Calculated properties

Co2VNbGe2 (space group Pm, #6); r2SCAN shifted to the HSE06 gap; refractive index at 589 nm (nearly perpendicular to the ab plane) 5.93; refractive index at 589 nm (at 6° from a) 6.05; refractive index at 589 nm (along b) 6.07
LiHg2Br5 (space group P1); r2SCAN+rVV10 shifted to the HSE06 gap; refractive index at 589 nm (at 24° from c) 1.94; refractive index at 589 nm (at 40° from a) 2.14; refractive index at 589 nm (at 40° from b) 2.34
scandium niobate (space group C2/c, #15); r2SCAN shifted to the HSE06 gap; refractive index at 589 nm (along b) 2.18; refractive index at 589 nm (at 55° from a) 2.27; refractive index at 589 nm (at 12° from c) 2.34
Tl3YU2Te6 (space group C2/m); r2SCAN+rVV10 shifted to the HSE06 gap; refractive index at 589 nm (at 37° from b) 2.69; refractive index at 589 nm (at 38° from a) 2.92; refractive index at 589 nm (nearly perpendicular to the ab plane) 3.27
CuN4O10 (space group P21/m, #11); r2SCAN+rVV10 shifted to the HSE06 gap; refractive index at 589 nm (at 47° from a) 1.82; refractive index at 589 nm (at 37° from c) 1.92; refractive index at 589 nm (along b) 2.06
TaTlOBr2Cl2 (space group C2, #5); r2SCAN+rVV10 shifted to the HSE06 gap; refractive index at 589 nm (along b) 2.26; refractive index at 589 nm (at 33° from a) 2.27; refractive index at 589 nm (at 17° from c) 2.48
VLiSeS (space group P63mc, #186); r2SCAN shifted to the HSE06 gap; refractive index at 589 nm (across c) 3.04; refractive index at 589 nm (along c) 2.93
IrFeSrO6 (space group P312, #149); r2SCAN+U shifted to the HSE06 gap; refractive index at 589 nm (across c) 3.56; refractive index at 589 nm (along c) 2.34
Bi4ScPaCa2 (space group P2/m, #10); r2SCAN+rVV10 shifted to the HSE06 gap; refractive index at 589 nm (along a) 2.93; refractive index at 589 nm (along b) 3.57; refractive index at 589 nm (perpendicular to the ab plane) 3.51
MoWScO6 (space group P-31c, #163); r2SCAN+U shifted to the HSE06 gap; refractive index at 589 nm (across c) 2.84; refractive index at 589 nm (along c) 2.81
C17H16ClN2O2P (space group P-1, #2); r2SCAN+rVV10 shifted to the HSE06 gap; refractive index at 589 nm (at 38° from b) 1.71; refractive index at 589 nm (at 10° from c) 1.76; refractive index at 589 nm (at 30° from a) 1.98
GdMnGe2O7 (space group Cmme); r2SCAN+U shifted to the HSE06 gap; refractive index at 589 nm (along a) 1.91; refractive index at 589 nm (along b) 2.04; refractive index at 589 nm (along c) 2.01
CuH2C10O4F12 (space group P-1, #2); r2SCAN+rVV10 shifted to the HSE06 gap; refractive index at 589 nm (at 43° from b) 1.43; refractive index at 589 nm (at 34° from c) 1.68; refractive index at 589 nm (at 47° from a) 1.74
Ge2As2Te5 (space group P-3m1, #164); r2SCAN+rVV10 shifted to the HSE06 gap; refractive index at 589 nm (across c) 4.66; refractive index at 589 nm (along c) 4.37
lithium tetrachloroiodate (space group P21/c, #14); r2SCAN+rVV10 shifted to the HSE06 gap; refractive index at 589 nm (along b) 1.97; refractive index at 589 nm (nearly perpendicular to the ab plane) 2.29; refractive index at 589 nm (at 4° from a) 2.61
C7H7NO5S (space group P-1, #2); r2SCAN+rVV10 shifted to the HSE06 gap; refractive index at 589 nm (at 22° from a) 1.53; refractive index at 589 nm (at 33° from b) 1.92; refractive index at 589 nm (at 25° from c) 1.94
tin disulfide (space group R-3m, #166); r2SCAN+rVV10 shifted to the HSE06 gap; refractive index at 589 nm (across c) 2.85; refractive index at 589 nm (along c) 2.73; vs lab value: SnS2 (P-3m1): refractive index = 2.85 (in the basal plane), refractive index = 2.16 (along c)
MgCuLaSe3 (space group P21/m, #11); r2SCAN shifted to the HSE06 gap; refractive index at 589 nm (at 38° from a) 2.85; refractive index at 589 nm (along b) 3.01; refractive index at 589 nm (at 25° from c) 3.02
Cu2CsCl3 (space group Cmcm, #63); r2SCAN+rVV10 shifted to the HSE06 gap; refractive index at 589 nm (along a) 1.84; refractive index at 589 nm (along b) 1.82; refractive index at 589 nm (along c) 1.87
Cu2VO7P (space group Cm, #8); r2SCAN shifted to the HSE06 gap; refractive index at 589 nm (at 17° from a) 1.85; refractive index at 589 nm (at 39° from c) 2.11; refractive index at 589 nm (along b) 2.14
RbMnC2O6 (space group P-1, #2); r2SCAN+U shifted to the HSE06 gap; refractive index at 589 nm (at 43° from c) 1.56; refractive index at 589 nm (at 47° from c) 1.85; refractive index at 589 nm (at 21° from a) 2.00
potassium dihydrogen phosphate (space group P21/c, #14); r2SCAN shifted to the HSE06 gap; refractive index at 589 nm (at 7° from a) 1.51; refractive index at 589 nm (nearly perpendicular to the ab plane) 1.53; refractive index at 589 nm (along b) 1.54; vs lab value: KH2PO4 (I-42d): refractive index = 1.51 (at 579 nm, in the basal plane, 293 K)
Zr3Li14K2O14 (space group Immm, #71); r2SCAN shifted to the HSE06 gap; refractive index at 589 nm (along a) 1.79; refractive index at 589 nm (along b) 1.79; refractive index at 589 nm (along c) 1.78
NbLaCa2O6 (space group P21/c, #14); r2SCAN shifted to the HSE06 gap; refractive index at 589 nm (at 47° from c) 2.05; refractive index at 589 nm (at 12° from a) 2.09; refractive index at 589 nm (along b) 2.09